Computed values

Calculations on SrIr6SiSb3 (space group P-6m2, No. 187) with DFT-r2SCAN yield a n(Ir 5d) per atom summed over filled states of 8.2, a centroid of the occupied Ir 5d PDOS (EF = 0) of -3.25 eV, a n(Si 3p) per atom summed over filled states of 2.8, a centroid of the occupied Si 3p PDOS (EF = 0) of -5.65 eV, a n(Sb 5s) per atom summed over filled states of 1.6 and a centroid of the occupied Sb 5s PDOS (EF = 0) of -10.88 eV. With PET-MAD-S 1.6 (machine-learned potential), we obtain for Ba2Ag2AsSb (space group P-6m2, No. 187) an average volume per atom of 29.8 Å3/atom. With r2SCAN+rVV10, we obtain for Ca2CdSnBr8 (space group P2/m) a nearest-neighbour Cd–Br distance of 2.76 angstrom, a nearest-neighbour Ca–Br distance of 2.88 angstrom and a nearest-neighbour Sn–Br distance of 2.95 angstrom. Calculations on Al10Ge2O19 (space group Cmc21, No. 36) with DFT-r2SCAN yield a C44 of 72.2 GPa, a C55 of 95.5 GPa and a C66 of 67.7 GPa.